First-principles data

CaMgAu5 (space group I-4m2) by r2SCAN → distance to the convex hull 0.0 meV atom⁻¹, cohesive energy of the solid 3.56 eV/atom, electronic density of states at the Fermi level N(EF) 0.32 per eV per atom, unenhanced Sommerfeld coefficient γ 5.25 mJ/(mol K²), density 12.83 g cm⁻³, SOC-corrected formation energy -0.578 eV/atom
calcium cobalt copper germanide Ca2CoCu3Ge4 (space group P-4m2) by r2SCAN → distance to the convex hull 50 meV atom⁻¹, cohesive energy of the solid 3.97 eV/atom, electronic density of states at the Fermi level N(EF) 0.37 per eV per atom, unenhanced Sommerfeld coefficient γ 8.8 mJ/(mol K²), density 6.02 g cm⁻³
CrCo3 (space group Pmmn) by r2SCAN → distance to the convex hull 157 meV atom⁻¹, cohesive energy of the solid 4.26 eV/atom, electronic density of states at the Fermi level N(EF) 0.72 per eV per atom, unenhanced Sommerfeld coefficient γ 6.76 mJ/(mol K²), density 8.57 g cm⁻³
PaC (space group Fm-3m) by r2SCAN → distance to the convex hull 0.0 meV atom⁻¹, cohesive energy of the solid 7.57 eV/atom, electronic density of states at the Fermi level N(EF) 0.77 per eV per atom, unenhanced Sommerfeld coefficient γ 3.64 mJ/(mol K²), density 12.27 g cm⁻³, SOC-corrected formation energy -0.623 eV/atom
titanium tantalum carbide TiTaC2 (space group R-3m) by r2SCAN → distance to the convex hull 10 meV atom⁻¹, cohesive energy of the solid 7.86 eV/atom, electronic density of states at the Fermi level N(EF) 0.28 per eV per atom, unenhanced Sommerfeld coefficient γ 2.68 mJ/(mol K²), density 9.86 g cm⁻³, SOC-corrected formation energy -0.893 eV/atom
ScMg2Ga6 (space group P6/mmm) by r2SCAN → distance to the convex hull 63 meV atom⁻¹, cohesive energy of the solid 2.97 eV/atom, electronic density of states at the Fermi level N(EF) 0.34 per eV per atom, unenhanced Sommerfeld coefficient γ 7.11 mJ/(mol K²), density 5.32 g cm⁻³
calcium titanium nitride CaTi2N3 (space group Immm) by r2SCAN → distance to the convex hull 28 meV atom⁻¹, cohesive energy of the solid 6.02 eV/atom, electronic density of states at the Fermi level N(EF) 0.42 per eV per atom, unenhanced Sommerfeld coefficient γ 5.94 mJ/(mol K²), density 4.15 g cm⁻³
Ti6TaIn5 (space group Cmmm) by r2SCAN → distance to the convex hull 41 meV atom⁻¹, cohesive energy of the solid 4.20 eV/atom, electronic density of states at the Fermi level N(EF) 0.52 per eV per atom, unenhanced Sommerfeld coefficient γ 14.6 mJ/(mol K²), density 7.59 g cm⁻³, SOC-corrected formation energy -0.199 eV/atom
Ca2Mg2NiAs3 (space group P63/mmc) by r2SCAN → distance to the convex hull 45 meV atom⁻¹, cohesive energy of the solid 3.61 eV/atom, electronic density of states at the Fermi level N(EF) 0.31 per eV per atom, unenhanced Sommerfeld coefficient γ 5.92 mJ/(mol K²), density 3.97 g cm⁻³
rubidium gadolinium copper phosphide RbGdCu2P2 (space group P-3m1) by r2SCAN → distance to the convex hull 0.0 meV atom⁻¹, cohesive energy of the solid 4.05 eV/atom, electronic density of states at the Fermi level N(EF) 0.12 per eV per atom, unenhanced Sommerfeld coefficient γ 1.68 mJ/(mol K²), density 5.64 g cm⁻³
lanthanum copper silver germanide La2Cu3AgGe4 (space group P-4m2) by r2SCAN → distance to the convex hull 48 meV atom⁻¹, cohesive energy of the solid 4.32 eV/atom, electronic density of states at the Fermi level N(EF) 0.32 per eV per atom, unenhanced Sommerfeld coefficient γ 7.6 mJ/(mol K²), density 7.64 g cm⁻³
Ca2CoGe2 (space group C2/m) by r2SCAN → distance to the convex hull 77 meV atom⁻¹, cohesive energy of the solid 3.86 eV/atom, electronic density of states at the Fermi level N(EF) 0.34 per eV per atom, unenhanced Sommerfeld coefficient γ 4.05 mJ/(mol K²), density 4.51 g cm⁻³